| Formula | Symmetry | Functional | Remark | Result |
|---|---|---|---|---|
| LaIrGe2Sn | #107 | PET-OMat-S (machine-learned potential) | - | polycrystalline shear modulus in the Voigt-Reuss-Hill approximation 34.11 GPa; polycrystalline Young's modulus (Hill) 91.14 GPa; C11 154.5 GPa; C12 66.39 GPa; C13 61.79 GPa; C33 145.7 GPa |
| Zr2P2TeSe | Imm2 | GGA-PBEsol | - | polycrystalline shear modulus in the Voigt-Reuss-Hill approximation 75.22 GPa; polycrystalline Young's modulus (Hill) 183.8 GPa; Poisson's ratio (Voigt–Reuss–Hill average) 0.222; longitudinal acoustic velocity (polycrystalline average) 5.778 km/s; vt (polycrystal) 3.453 km/s; elastic Debye temperature θD 420.6 K |
| Li3NpS4 | #15 | MACE-MPA-0 (machine-learned potential) | - | polycrystalline shear modulus in the Voigt-Reuss-Hill approximation 21.94 GPa; polycrystalline Young's modulus (Hill) 54.50 GPa; largest normal-mode wavenumber at the simulation cell's Brillouin-zone center 329.9 cm-1; energy relative to the Fmmm ordering -14.63 meV per atom; Poisson's ratio (Voigt–Reuss–Hill average) 0.242; longitudinal acoustic velocity (polycrystalline average) 3.899 km/s |
| LaCaNi4In2 | P-6m2 | PET-OMat-S (machine-learned potential) | - | polycrystalline shear modulus in the Voigt-Reuss-Hill approximation 27.08 GPa; polycrystalline Young's modulus (Hill) 70.81 GPa; C11 132.8 GPa; C12 75.03 GPa; C13 27.52 GPa; C33 72.73 GPa |
| Sc2YN3 | #71 | PET-OMAD-S (machine-learned potential) | - | polycrystalline shear modulus in the Voigt-Reuss-Hill approximation 140.9 GPa; polycrystalline Young's modulus (Hill) 338.2 GPa; Poisson's ratio (Voigt–Reuss–Hill average) 0.200; longitudinal acoustic velocity (polycrystalline average) 8.666 km/s; vt (polycrystal) 5.307 km/s; elastic Debye temperature θD 757.5 K |
| GaAlNP | Pmn21 | MACE-MPA-0 (machine-learned potential) | - | polycrystalline shear modulus in the Voigt-Reuss-Hill approximation 43.09 GPa; polycrystalline Young's modulus (Hill) 110.9 GPa; Poisson's ratio (Voigt–Reuss–Hill average) 0.287; empirically estimated Vickers hardness 6.507 GPa; longitudinal acoustic velocity (polycrystalline average) 6.184 km/s; vt (polycrystal) 3.379 km/s |
| Pb2MgMoO6 | #12 | PET-OMat-S (machine-learned potential) | - | polycrystalline shear modulus in the Voigt-Reuss-Hill approximation 50.71 GPa; polycrystalline Young's modulus (Hill) 134.0 GPa; Poisson's ratio (Voigt–Reuss–Hill average) 0.321; longitudinal acoustic velocity (polycrystalline average) 4.890 km/s; vt (polycrystal) 2.510 km/s; elastic Debye temperature θD 355.9 K |
| SbCr2AlO6 | #146 | HSEsol | - | polycrystalline shear modulus in the Voigt-Reuss-Hill approximation 91.68 GPa; polycrystalline Young's modulus (Hill) 240.5 GPa; C11 358.2 GPa; C12 180.1 GPa; C13 149.7 GPa; C33 268.9 GPa |
| Ba2Li2STeF2 | #99 | PET-MAD-S 1.6 (machine-learned potential) | - | polycrystalline shear modulus in the Voigt-Reuss-Hill approximation 26.61 GPa; polycrystalline Young's modulus (Hill) 65.82 GPa; C11 91.21 GPa; C12 11.95 GPa; C13 28.72 GPa; C33 57.19 GPa |
| TaIr2RuSi2 | #107 | GGA-PBEsol | - | polycrystalline shear modulus in the Voigt-Reuss-Hill approximation 140.9 GPa; polycrystalline Young's modulus (Hill) 363.8 GPa; largest normal-mode wavenumber at the simulation cell's Brillouin-zone center 457.2 cm-1; mixing enthalpy with respect to P4/mmm TaRu3Si2 and P4/mmm TaIr3Si2 -87.89 meV per atom; Poisson's ratio (Voigt–Reuss–Hill average) 0.291; longitudinal acoustic velocity (polycrystalline average) 5.699 km/s |
| Na2Cd2AsP | P-4m2 | GGA-PBEsol | - | polycrystalline shear modulus in the Voigt-Reuss-Hill approximation 27.56 GPa; polycrystalline Young's modulus (Hill) 69.37 GPa; mixing enthalpy with respect to F-43m NaCdAs and F-43m NaCdP 3.061 meV per atom; Poisson's ratio (Voigt–Reuss–Hill average) 0.258; longitudinal acoustic velocity (polycrystalline average) 4.230 km/s; vt (polycrystal) 2.414 km/s |
| LiInSb | #164 | PET-MAD-S 1.6 (machine-learned potential) | - | polycrystalline shear modulus in the Voigt-Reuss-Hill approximation 22.67 GPa; polycrystalline Young's modulus (Hill) 56.23 GPa; C11 71.34 GPa; C12 20.41 GPa; C13 19.05 GPa; C33 65.42 GPa |
| FrRbNa2OBr2 | #107 | DFT-LDA | - | polycrystalline shear modulus in the Voigt-Reuss-Hill approximation 5.90 GPa; polycrystalline Young's modulus (Hill) 15.99 GPa; C11 41.83 GPa; C12 25.77 GPa; C13 7.43 GPa; C33 20.97 GPa |
| RuCo2Ni2Al5 | #160 | PET-OMat-S (machine-learned potential) | - | polycrystalline shear modulus in the Voigt-Reuss-Hill approximation 69.25 GPa; polycrystalline Young's modulus (Hill) 183.0 GPa; C11 303.0 GPa; C12 117.4 GPa; C13 89.39 GPa; C33 335.9 GPa |
| InGaBi2 | P-4m2 | SevenNet-l3i5 (machine-learned potential) | - | polycrystalline shear modulus in the Voigt-Reuss-Hill approximation 9.78 GPa; polycrystalline Young's modulus (Hill) 27.02 GPa; C11 55.55 GPa; C12 26.81 GPa; C13 32.40 GPa; C33 47.42 GPa |
| Ta3W2Co | #123 | SevenNet-l3i5 (machine-learned potential) | - | polycrystalline shear modulus in the Voigt-Reuss-Hill approximation 53.01 GPa; polycrystalline Young's modulus (Hill) 148.4 GPa; C11 299.4 GPa; C12 222.0 GPa; C13 219.3 GPa; C33 304.7 GPa |
| MgH2 | #62 | GGA-PBEsol | - | polycrystalline shear modulus in the Voigt-Reuss-Hill approximation 33.31 GPa; polycrystalline Young's modulus (Hill) 85.58 GPa; Poisson's ratio (Voigt–Reuss–Hill average) 0.284; longitudinal acoustic velocity (polycrystalline average) 7.836 km/s; vt (polycrystal) 4.300 km/s |
| Co3Ag2Cu2 | #12 | EAM (force field) | - | polycrystalline shear modulus in the Voigt-Reuss-Hill approximation 36.66 GPa; polycrystalline Young's modulus (Hill) 100.5 GPa; Poisson's ratio (Voigt–Reuss–Hill average) 0.371; longitudinal acoustic velocity (polycrystalline average) 4.399 km/s; vt (polycrystal) 1.994 km/s; elastic Debye temperature θD 282.0 K |
| Zr4AgGa | #97 | PET-OMat-S (machine-learned potential) | - | polycrystalline shear modulus in the Voigt-Reuss-Hill approximation 27.17 GPa; polycrystalline Young's modulus (Hill) 74.54 GPa; C11 130.4 GPa; C12 68.42 GPa; C13 85.19 GPa; C33 136.8 GPa |
| Sr6AgN | #12 | PET-MAD-S 1.6 (machine-learned potential) | - | polycrystalline shear modulus in the Voigt-Reuss-Hill approximation 9.14 GPa; polycrystalline Young's modulus (Hill) 23.21 GPa; Poisson's ratio (Voigt–Reuss–Hill average) 0.270; longitudinal acoustic velocity (polycrystalline average) 2.941 km/s; vt (polycrystal) 1.652 km/s; elastic Debye temperature θD 159.9 K |
| ordered Ga0.2Al0.8As0.2Sb0.8 | #160 | r2SCAN meta-GGA | - | polycrystalline shear modulus in the Voigt-Reuss-Hill approximation 33.12 GPa; polycrystalline Young's modulus (Hill) 83.26 GPa; C11 104.9 GPa; C12 34.97 GPa; C13 29.56 GPa; C33 116.2 GPa |
| LiCuS | #187 | SG4 | - | polycrystalline shear modulus in the Voigt-Reuss-Hill approximation 12.21 GPa; polycrystalline Young's modulus (Hill) 34.32 GPa; C11 149.3 GPa; C12 124.2 GPa; C13 7.54 GPa; C33 69.71 GPa |
| ordered K0.5Na0.5RuO3 | #15 | r2SCAN meta-GGA | not the ground state | polycrystalline shear modulus in the Voigt-Reuss-Hill approximation 9.32 GPa; polycrystalline Young's modulus (Hill) 24.52 GPa; largest local magnetic moment (spin contribution) 0.482 μB; Poisson's ratio (Voigt–Reuss–Hill average) 0.315; longitudinal acoustic velocity (polycrystalline average) 3.277 km/s; vt (polycrystal) 1.702 km/s |
| rocksalt CrC | - | r2SCAN meta-GGA | doubtful | polycrystalline shear modulus in the Voigt-Reuss-Hill approximation 109.0 GPa; polycrystalline Young's modulus (Hill) 288.7 GPa; C11 414.0 GPa; C12 202.4 GPa; C44 111.3 GPa; Poisson's ratio (Voigt–Reuss–Hill average) 0.324 |
| BaMgB2O5 | #5 | SevenNet-0+D3(BJ) (machine-learned potential) | - | polycrystalline shear modulus in the Voigt-Reuss-Hill approximation 24.38 GPa; polycrystalline Young's modulus (Hill) 63.63 GPa; Poisson's ratio (Voigt–Reuss–Hill average) 0.305; longitudinal acoustic velocity (polycrystalline average) 4.862 km/s; vt (polycrystal) 2.575 km/s; elastic Debye temperature θD 362.4 K |
| Hf2NbCN2 | #139 | PET-OMAD-S (machine-learned potential) | - | polycrystalline shear modulus in the Voigt-Reuss-Hill approximation 180.3 GPa; polycrystalline Young's modulus (Hill) 440.8 GPa; C11 517.4 GPa; C12 216.8 GPa; C13 95.45 GPa; C33 537.4 GPa |
| Sc6Zn2AlIn3 | I4mm | PET-MAD-S 1.6 (machine-learned potential) | - | polycrystalline shear modulus in the Voigt-Reuss-Hill approximation 30.54 GPa; polycrystalline Young's modulus (Hill) 79.75 GPa; largest normal-mode wavenumber at the simulation cell's Brillouin-zone center 263.3 cm-1; mixing enthalpy with respect to P4/mmm Sc3ZnAl2 and P4/mmm Sc3ZnIn2 5.362 meV per atom; Poisson's ratio (Voigt–Reuss–Hill average) 0.306; longitudinal acoustic velocity (polycrystalline average) 4.587 km/s |
| Ga3AlSb3As | Amm2 | MACE-MPA-0 (machine-learned potential) | - | polycrystalline shear modulus in the Voigt-Reuss-Hill approximation 26.02 GPa; polycrystalline Young's modulus (Hill) 66.68 GPa; largest normal-mode wavenumber at the simulation cell's Brillouin-zone center 303.5 cm-1; mixing enthalpy with respect to Amm2 Ga3AlSb4 and Amm2 Ga3AlAs4 31.28 meV per atom; Poisson's ratio (Voigt–Reuss–Hill average) 0.282; empirically estimated Vickers hardness 3.928 GPa |
| Ba2SnF8 | C2/m | PET-MAD-S 1.6 (machine-learned potential) | - | polycrystalline shear modulus in the Voigt-Reuss-Hill approximation 13.70 GPa; polycrystalline Young's modulus (Hill) 37.62 GPa; largest normal-mode wavenumber at the simulation cell's Brillouin-zone center 593.2 cm-1; Poisson's ratio (Voigt–Reuss–Hill average) 0.372; longitudinal acoustic velocity (polycrystalline average) 3.883 km/s; vt (polycrystal) 1.750 km/s |
| ordered YSb0.25As0.75 | #221 | r2SCAN meta-GGA | - | polycrystalline shear modulus in the Voigt-Reuss-Hill approximation 51.66 GPa; polycrystalline Young's modulus (Hill) 126.3 GPa; largest normal-mode wavenumber at the simulation cell's Brillouin-zone center 215.0 cm-1; mixing enthalpy with respect to Fm-3m YSb and Fm-3m YAs 48.25 meV per atom; Poisson's ratio (Voigt–Reuss–Hill average) 0.222; longitudinal acoustic velocity (polycrystalline average) 5.084 km/s |
| BeCu2SiSe4 | Amm2 | PET-MAD-S 1.6 (machine-learned potential) | - | polycrystalline shear modulus in the Voigt-Reuss-Hill approximation 32.72 GPa; polycrystalline Young's modulus (Hill) 84.76 GPa; Poisson's ratio (Voigt–Reuss–Hill average) 0.295; longitudinal acoustic velocity (polycrystalline average) 4.727 km/s; vt (polycrystal) 2.548 km/s; elastic Debye temperature θD 313.1 K |
| CrMnSb2O8 | Cmmm | PET-OMat-S (machine-learned potential) | not the ground state | polycrystalline shear modulus in the Voigt-Reuss-Hill approximation 85.78 GPa; polycrystalline Young's modulus (Hill) 219.1 GPa; Poisson's ratio (Voigt–Reuss–Hill average) 0.277; longitudinal acoustic velocity (polycrystalline average) 6.957 km/s; vt (polycrystal) 3.862 km/s; elastic Debye temperature θD 567.2 K |